Simulation summary

1. orthorhombic Ca2NiPtGa (space group #44): GGA-PBEsol conventional cell volume (Z = 2) 196.6 Å³
2. delafossite LaCuO2 (space group R-3m): HSE06 unit-cell volume (hexagonal axes) 217.0 Å³, number of atoms in the cell 12
3. monoclinic PtPd2NiSi4 (space group #6): PET-MAD-S 1.6 (machine-learned potential) conventional cell volume 113.3 Å³, number of atoms in the cell 8
4. beta-divanadium nitride: r²SCAN unit-cell volume 92.97 Å³, number of atoms in the cell 9
5. trigonal CaAgUCl6 (space group #147): r²SCAN+rVV10 unit cell volume (18 atoms) 407.9 Å³
6. triclinic C3Se8 (space group #2): rev-vdW-DF2 unit-cell volume 510.1 Å³, number of atoms in the cell 22
7. orthorhombic HfTiC (space group #69): PET-OMat-S (machine-learned potential) conventional cell volume 318.1 Å³, number of formula units Z 8
8. orthorhombic SrMgO2 (space group #62): r²SCAN volume of the conventional unit cell 221.0 Å³, number of atoms in the cell 16
9. TaMnIrTl (space group F-43m): GGA-PBEsol unit cell volume (16 atoms) 249.5 Å³
10. monoclinic V3O7(OH) (space group #11): r²SCAN+U volume of the conventional unit cell 275.0 Å³, number of formula units Z 2, volume per atom 11.46 Å³
11. tetragonal HfW2MoN2 (space group #99): LDA unit cell volume (Z = 1) 72.84 Å³
12. Mg2In2I3BrCl2 (space group Fmmm): TPSSh unit-cell volume 1269 Å³, number of atoms in the cell 40
13. monoclinic C6H11N3 (space group #15): r²SCAN+rVV10 cell volume V (160 atoms) 1294 Å³
14. C15 HfZn2: revTPSS conventional cell volume (Z = 8) 377.0 Å³
15. B2 IrAl: r²SCAN conventional cell volume (2 atoms) 26.84 Å³, volume per atom 13.42 Å³
16. monoclinic RbHgF3 (space group #12): r²SCAN+rVV10 unit cell volume (Z = 4) 380.8 Å³